Computed values

MoRuHg (I4mm) by PET-OMAD-S (machine-learned potential) → shear modulus (Hill average) 68.30 GPa, Young's modulus (Hill average) 180.7 GPa, elastic constant C11 271.3 GPa, elastic constant C12 106.5 GPa, elastic constant C13 141.3 GPa, elastic constant C33 210.5 GPa
Cs2CrH4F10 (P21/c, no. 14) by r²SCAN+U → other spins edge below the valence band top 1.54 eV, other spins edge above the conduction band bottom 1.46 eV
olivine-type magnesium thioaluminate(1 1 0), outermost layer AlS4, subsurface Mg by r²SCAN → calculated gap at face 2.25 eV
TlYPuCl6 (P-31c, no. 163) by r²SCAN+U → mean Bader charge (Tl) 0.80 e, mean Bader charge (Y) 2.16 e, mean Bader charge (Pu) 1.63 e, mean Bader charge (Cl) -0.76 e